[PBEsol] C15 Os2La: unit cell volume = 449.5 Å³, number of formula units Z = 8, volume per atom = 18.73 Å³
[OFR2] Al12Nb3Ti in Im-3m, no. 229: unit cell volume = 495.3 Å³, number of atoms in the cell = 32
[BLYP] NbSe3 in P2_1/m, no. 11 (remark: it relaxed far from the starting structure): unit-cell volume = 1049 Å³, number of atoms in the cell = 24
[rev-vdW-DF2] Mo2NbSe4Te2 in P-6m2, no. 187: volume of the unit cell = 207.4 Å³, number of formula units Z = 1
[PET-OMat-S (machine-learned potential)] La3Al in Pm-3m: unit-cell volume (4 atoms) = 123.3 Å³
[r2SCAN+rVV10] GdKFr2At6 in Fm-3m, no. 225: volume of the conventional unit cell = 2138 Å³, number of formula units Z = 4
[PET-MAD-S 1.6 (machine-learned potential)] Al3CuRh2W2 in P4mm, no. 99: volume of the unit cell (Z = 1) = 114.6 Å³
[r²SCAN] AlInN2 in I-42d, no. 122: cell volume = 203.5 Å³, number of formula units Z = 4, volume per atom = 12.72 Å³
[r²SCAN] Be2CaSb2 in P-3m1, no. 164: conventional cell volume = 111.0 Å³, number of atoms in the cell = 5
[r²SCAN] MgNa2GeTe4 in I-4, no. 82: cell volume V = 563.8 Å³, number of formula units Z = 2, volume per atom = 35.24 Å³
[LDA] fluorite-type Al2Pt: unit cell volume = 200.1 Å³, number of formula units Z = 4
[SevenNet-l3i5 (machine-learned potential)] Sc6Y2SbAs7 in Imm2, no. 44: unit cell volume = 717.1 Å³, number of atoms in the cell = 32, volume per atom = 22.41 Å³
[PET-OMat-S (machine-learned potential)] TiZrSiN in R3m, no. 160: unit-cell volume (hexagonal axes) = 170.2 Å³, number of atoms in the cell = 12
[r²SCAN] RuBa4H10 in Cmmm, no. 65: volume of the unit cell = 497.7 Å³, number of formula units Z = 2
[r²SCAN] Nb2SrBaO6 in P4/mmm, no. 123: volume of the unit cell (10 atoms) = 134.7 Å³, volume per atom = 13.47 Å³
[r2SCAN+rVV10] CdIn2F4 in I4/mmm, no. 139: volume of the unit cell (14 atoms) = 226.2 Å³
[PBEsol] Al2ZnMgSr in I-4m2, no. 119: unit cell volume (Z = 2) = 226.2 Å³, volume per atom = 22.62 Å³
[LDA] Au4BeS6 in R-3m, no. 166: unit cell volume (hexagonal axes, Z = 3) = 704.8 Å³, volume per atom = 21.36 Å³
[r2SCAN+rVV10] K2Cs2OBr2 in I4/mmm, no. 139: unit cell volume (14 atoms) = 483.4 Å³
[LDA] HCoS2 in Cmcm, no. 63: unit cell volume = 210.1 Å³, number of atoms in the cell = 16, volume per atom = 13.13 Å³
[PBEsol] PbSr2O4 in P2_1/c, no. 14: unit cell volume = 473.7 Å³, number of atoms in the cell = 28
[PBE] NiIr3Si4 in R3, no. 146: unit cell volume (hexagonal axes) = 314.8 Å³, number of atoms in the cell = 24, volume per atom = 13.12 Å³
[PBEsol] Ca4NiAu3 in Pmm2: cell volume (8 atoms) = 190.0 Å³
[PBEsol] SnK2F6 in Fm-3m, no. 225: volume of the conventional unit cell = 607.8 Å³, number of formula units Z = 4, volume per atom = 16.88 Å³
[MACE-MPA-0 (machine-learned potential)] GaKGeO4 in I-4, no. 82: volume of the unit cell = 237.6 Å³, number of atoms in the cell = 14
[r²SCAN] cubic perovskite ZnKF3: unit cell volume (5 atoms) = 66.25 Å³
[PET-OMAD-S (machine-learned potential)] CsCl-type LiAg in Pm-3m: unit cell volume = 30.00 Å³, number of atoms in the cell = 2, volume per atom = 15.00 Å³
[rev-vdW-DF2] InYSe3 in R3m, no. 160: volume of the unit cell (hexagonal axes, 15 atoms) = 430.4 Å³
[r2SCAN+rVV10] SnCdO2Br2 in P4mm, no. 99: unit-cell volume = 115.5 Å³, number of atoms in the cell = 6
[MEAM (force field)] Al3Pt2 in P-3m1, no. 164: unit cell volume = 81.16 Å³, number of formula units Z = 1
[PBEsol] GaAl3P4 in P-43m, no. 215: unit cell volume = 163.1 Å³, number of formula units Z = 1, volume per atom = 20.39 Å³
[r²SCAN] Hf5N4 in I4/m, no. 87: unit cell volume = 230.9 Å³, number of formula units Z = 2